Simulation summary

At the r2SCAN level, Al2 In1 Sb3 (#31) shows a unit cell volume (Z = 2) of 375.6 Å³.
According to optB88-vdW, Ca2 Co3 Fe1 P2 Si2 (#5) has a unit cell volume (Z = 2) of 292.2 Å³.
According to r2SCAN, YBiO4 (C2/c) has a unit cell volume of 316.5 Å³, a number of atoms in the cell of 24 and a volume per atom of 13.19 Å³.
At the HSEsol level, Pt2 Rb1 S2 (#187) shows a unit cell volume (Z = 2) of 249.9 Å³.